Calculated properties

Tm₂Yb₅O₈ [R-3m] / DFT (r2SCAN) / unit cell volume (hexagonal axes, 45 atoms) 603.9 Å³
TiCu [P-6m2] / PET-MAD-S 1.6 (machine-learned potential) / unit cell volume 28.07 Å³ / number of formula units Z 1
Ga2CrMoO6 [C2/c] / r²SCAN+U / unit cell volume (Z = 4) 450.4 Å³
In4GeO4 [Cmc21] / DFT (PBEsol) / unit cell volume 797.4 Å³ / number of formula units Z 4